r²SCAN predicts that Ca5Pd2Au in I4/mcm, no. 140 has a D(EF) of 0.61 per eV per atom.
r²SCAN gives Eu2Hf2O7 in Fd-3m, no. 227 a V/N of 13.4 A^3/atom.